Computed values

At the r²SCAN+rVV10 level, Ba4AuZn (P4/mmm) shows a 400–700 nm absorption cross section per volume of a sphere in water in the small-particle limit of 39 μm²/μm³ and a 700–1350 nm absorption cross section per volume of a sphere in water in the small-particle limit of 7.7 μm²/μm³.

According to r²SCAN, FeIr (I4_1/amd) has a 400–700 nm absorption cross section per volume of a sphere in water in the small-particle limit of 8.0 μm²/μm³ and a 700–1350 nm absorption cross section per volume of a sphere in water in the small-particle limit of 2.5 μm²/μm³.

According to r²SCAN+rVV10, Tl3Se2S (Immm) has a 400–700 nm absorption cross section per volume of a sphere in water in the small-particle limit of 16 μm²/μm³ and a 700–1350 nm absorption cross section per volume of a sphere in water in the small-particle limit of 11 μm²/μm³.

At the r²SCAN level, Mg4Pd2Au3 (C2/m) shows a 400–700 nm absorption cross section per volume of a sphere in water in the small-particle limit of 27 μm²/μm³ and a 700–1350 nm absorption cross section per volume of a sphere in water in the small-particle limit of 2.4 μm²/μm³.

According to r²SCAN, Y3Zr7Ir4 (C2/m) has a 400–700 nm absorption cross section per volume of a sphere in water in the small-particle limit of 15 μm²/μm³ and a 700–1350 nm absorption cross section per volume of a sphere in water in the small-particle limit of 5.6 μm²/μm³.

According to r²SCAN, MgIr2Al (P4/mmm) has a 400–700 nm absorption cross section per volume of a sphere in water in the small-particle limit of 19 μm²/μm³ and a 700–1350 nm absorption cross section per volume of a sphere in water in the small-particle limit of 9.6 μm²/μm³.

According to r²SCAN, Ta4Nb3Ru (P4/mmm) has a 400–700 nm absorption cross section per volume of a sphere in water in the small-particle limit of 14 μm²/μm³ and a 700–1350 nm absorption cross section per volume of a sphere in water in the small-particle limit of 3.9 μm²/μm³.

According to r²SCAN, La2B3Br (P-6m2) has a 400–700 nm absorption cross section per volume of a sphere in water in the small-particle limit of 18 μm²/μm³ and a 700–1350 nm absorption cross section per volume of a sphere in water in the small-particle limit of 7.7 μm²/μm³.

According to r²SCAN, La4Rh3Ga (Pmm2) has a 400–700 nm absorption cross section per volume of a sphere in water in the small-particle limit of 15 μm²/μm³ and a 700–1350 nm absorption cross section per volume of a sphere in water in the small-particle limit of 5.2 μm²/μm³.

At the r²SCAN level, Zr3RuIr2Ga3 (P-62m) shows a 400–700 nm absorption cross section per volume of a sphere in water in the small-particle limit of 8.0 μm²/μm³ and a 700–1350 nm absorption cross section per volume of a sphere in water in the small-particle limit of 6.2 μm²/μm³.

At the r²SCAN level, Ta14NbIr (Cmmm) shows a 400–700 nm absorption cross section per volume of a sphere in water in the small-particle limit of 15 μm²/μm³ and a 700–1350 nm absorption cross section per volume of a sphere in water in the small-particle limit of 4.8 μm²/μm³.

At the r²SCAN level, Ba2AgIn3Al4 (P-4m2) shows a 400–700 nm absorption cross section per volume of a sphere in water in the small-particle limit of 12 μm²/μm³ and a 700–1350 nm absorption cross section per volume of a sphere in water in the small-particle limit of 5.7 μm²/μm³.

According to r²SCAN, Hf4VBi2 (I4/mcm) has a 400–700 nm absorption cross section per volume of a sphere in water in the small-particle limit of 11 μm²/μm³ and a 700–1350 nm absorption cross section per volume of a sphere in water in the small-particle limit of 3.4 μm²/μm³.

According to r²SCAN, Pt2NiSn (I4/mmm) has a 400–700 nm absorption cross section per volume of a sphere in water in the small-particle limit of 17 μm²/μm³ and a 700–1350 nm absorption cross section per volume of a sphere in water in the small-particle limit of 4.6 μm²/μm³.

According to r²SCAN, Ca4PdZn3 (Pmm2) has a 400–700 nm absorption cross section per volume of a sphere in water in the small-particle limit of 41 μm²/μm³ and a 700–1350 nm absorption cross section per volume of a sphere in water in the small-particle limit of 5.0 μm²/μm³.

At the r²SCAN level, SrGe3 (I4/mmm) shows a 400–700 nm absorption cross section per volume of a sphere in water in the small-particle limit of 14 μm²/μm³ and a 700–1350 nm absorption cross section per volume of a sphere in water in the small-particle limit of 3.3 μm²/μm³.